When triclinic C10H12Cl2AgN4O2 (space group P-1) is calculated with r²SCAN+D3(BJ), the unit cell volume (31 atoms) is 320.2 Å³ and the volume per atom is 10.33 Å³.
We ran r²SCAN on rhombohedral C4 N1 Zr8 (space group R-3m) and found that its unit cell volume (hexagonal axes) is 617.4 Å³ and its number of atoms in the cell is 39.
When monoclinic N2 Ti1 Zr2 (space group C2/m) is calculated with r²SCAN, the unit cell volume (20 atoms) is 269.9 Å³.
We ran r²SCAN+D4 on N2S3O5 (space group Cm) and found that its unit cell volume is 331.6 Å³ and its number of atoms in the cell is 20.